formula  symmetry  method  remark  result
Hf2Cu2SnSiP2  P-4m2  DFT (PBEsol)  -  volume of the conventional unit cell 125.1 Å³; number of formula units Z 1; volume per atom 15.63 Å³
Cu$_{2}$GeO$_{4}$  No. 121  DFT (PBEsol)  -  unit cell volume 162.7 Å³; number of formula units Z 2; volume per atom 11.62 Å³
SnSSe  P-3m1  rev-vdW-DF2  -  unit cell volume 147.8 Å³; number of atoms in the cell 6
Co$_{3}$PtGa$_{4}$  No. 123  r2SCAN meta-GGA  -  unit cell volume 100.3 Å³; number of formula units Z 1
LaZnSi  No. 194  DFT (PBE)  -  volume of the conventional unit cell 135.5 Å³; number of atoms in the cell 6
ScNiAsH  No. 129  r2SCAN meta-GGA  -  unit-cell volume (Z = 2) 97.28 Å³
Ti$_{3}$Nb$_{2}$MoSi$_{2}$  No. 5  PET-MAD-S 1.6 (machine-learned potential)  -  unit cell volume 248.0 Å³; number of atoms in the cell 16
Ni5In  Cmmm  HSE06 hybrid DFT  doubtful: it relaxed to a cell whose proportions differ from the given one's by over 8%  unit cell volume (Z = 2) 151.6 Å³
Fe$_{8}$B$_{3}$C  No. 89  r2SCAN meta-GGA  -  volume of the conventional unit cell (Z = 1) 108.6 Å³
La$_{2}$InRhO$_{6}$  No. 14  r2SCAN meta-GGA  -  cell volume 265.2 Å³; number of atoms in the cell 20
LaThSb  P4/nmm  r²SCAN+rVV10  -  cell volume V (Z = 2) 193.3 Å³
Mo$_{3}$Fe$_{2}$B  No. 213  DFT (PBE)  -  cell volume (Z = 4) 313.0 Å³
MgHg$_{2}$S$_{3}$  No. 44  HSE06 hybrid DFT  -  conventional cell volume 297.4 Å³; number of formula units Z 2
AgIn5Te8  P-42m  HSE06 hybrid DFT  -  volume of the unit cell 503.6 Å³; number of atoms in the cell 14
HfZrCo$_{4}$  No. 216  r2SCAN meta-GGA  -  unit cell volume 317.2 Å³; number of formula units Z 4
SrPt$_{2}$SbGe  No. 129  r2SCAN meta-GGA  -  cell volume (Z = 2) 215.4 Å³; volume per atom 21.54 Å³